Computed values

YCuZnP2 (space group P3m1) was studied in r²SCAN+rVV10, where its total magnetic moment equals 0.00 μB/formula unit.
Within r²SCAN, Pt4Au5P (space group Cmcm) is found to have a total magnetic moment of 0.00 μB/formula unit.
trigonal La3GdO6 (space group P3m1, #156) was studied in PBE0 (remark: other calculations of this phase find no net moment), where its total magnetic moment equals 7.0 μB/formula unit.
Within r²SCAN+U+rVV10, monoclinic C2H10Cr2N2O7 (space group C2/c, #15) is found to have a total magnetic moment of 0.00 μB/formula unit.
Within r²SCAN, monoclinic Bi5CuS8 (space group C2, #5) is found to have a total magnetic moment of 0.00 μB/formula unit.
Within r²SCAN, orthorhombic YZr4Pb3Se (space group Cmcm, #63) is found to have a total magnetic moment of 0.00 μB/formula unit.
YMg3Ru (space group Pnma) was studied in r²SCAN, where its total magnetic moment equals 0.00 μB/formula unit.
Within r²SCAN+rVV10, delafossite CuGaO2 (space group R-3m, #166) is found to have a total magnetic moment of 0.00 μB/formula unit.
orthorhombic HfFeAl (space group Cmcm, #63) was studied in r²SCAN, where its total magnetic moment equals 0.00 μB/formula unit.
Within r²SCAN, Sc2Zr2Tl4C3 (space group P-3m1) is found to have a total magnetic moment of 0.00 μB/formula unit.
GdSeI (space group Pmmn) was studied in r²SCAN+D3, where its total magnetic moment equals 0.00 μB/formula unit.
β-Nb2C (space group P-31m, #162) was studied in r²SCAN, where its total magnetic moment equals 0.00 μB/formula unit.
rhombohedral Cs2RbPu3F12 (space group R-3m, #166) was studied in r²SCAN, where its total magnetic moment equals 15.00 μB/formula unit.
Within r²SCAN, orthorhombic LaMo2As2 (space group Immm, #71) is found to have a total magnetic moment of 0.00 μB/formula unit.
Within r²SCAN+rVV10, rhombohedral Y3ZrO6 (space group R-3, #148) is found to have a total magnetic moment of 0.00 μB/formula unit.
tetragonal AuNi2VS4 (space group P-42m, #111) was studied in r²SCAN (remark: another spin order may be lower), where its total magnetic moment equals 1.94 μB/formula unit.